Computed values

Within r2SCAN shifted to the HSE06 gap, tetragonal CaLaAlO4 [I4mm] is found to have a refractive index at long wavelengths of 1.93, an electronic permittivity of 3.74, a refractive index at 589 nm of 1.96, a birefringence at long wavelengths of 0.030, a birefringence at 589 nm of 0.031 and a Abbe number of 47. monoclinic CsRbMoS4 [P21/m] was studied in r2SCAN+rVV10 shifted to the HSE06 gap, where its refractive index at long wavelengths equals 2.26, its electronic permittivity equals 5.11, its refractive index at 589 nm equals 2.52, its birefringence at long wavelengths equals 0.051, its birefringence at 589 nm equals 0.096 and its onset of direct absorption at 1 per μm equals 2.61 eV. Within r2SCAN shifted to the HSE06 gap, CrThO4(IO3)2 [P212121] is found to have a refractive index at long wavelengths of 2.08, an electronic permittivity of 4.35, a refractive index at 589 nm of 2.16, a birefringence at long wavelengths of 0.119, a birefringence at 589 nm of 0.132 and a Abbe number of 20. Within r2SCAN+rVV10 shifted to the HSE06 gap, SrAs2Se4 [P1] is found to have a refractive index at long wavelengths of 2.89, an electronic permittivity of 8.36, a refractive index at 589 nm of 3.51, a birefringence at long wavelengths of 0.509, a birefringence at 589 nm of 0.867 and an onset of direct absorption at 1 per μm of 1.70 eV. monoclinic KH4C2PO6 [P21] was studied in r2SCAN shifted to the HSE06 gap, where its refractive index at long wavelengths equals 1.53, its electronic permittivity equals 2.34, its refractive index at 589 nm equals 1.54, its birefringence at long wavelengths equals 0.049, its birefringence at 589 nm equals 0.050 and its Abbe number equals 77. monoclinic C4H10N4Si [P21] was studied in r2SCAN+rVV10 shifted to the HSE06 gap, where its refractive index at long wavelengths equals 1.59, its electronic permittivity equals 2.52, its refractive index at 589 nm equals 1.60, its birefringence at long wavelengths equals 0.144, its birefringence at 589 nm equals 0.153 and its Abbe number equals 52. triclinic RbSeS4 [P-1] was studied in r2SCAN+rVV10 shifted to the HSE06 gap, where its refractive index at long wavelengths equals 2.37, its electronic permittivity equals 5.61, its refractive index at 589 nm equals 2.76, its birefringence at long wavelengths equals 0.554, its birefringence at 589 nm equals 0.959 and its onset of direct absorption at 1 per μm equals 1.92 eV. Within r2SCAN+rVV10 shifted to the HSE06 gap, monoclinic CsSrNbS4 [P21/m] is found to have a refractive index at long wavelengths of 2.17, an electronic permittivity of 4.72, a refractive index at 589 nm of 2.30, a birefringence at long wavelengths of 0.059, a birefringence at 589 nm of 0.075 and a Abbe number of 11.